Computed values

Q: What does r²SCAN+rVV10 give for Cu2 Hg1 S2 Se2 Si1 (space group C2)?
A: The flatness of the equilibrium shape is 1.22, the share of the equilibrium shape on its main form of face is 29 % and the mean surface energy of the equilibrium shape is 0.56 J/m².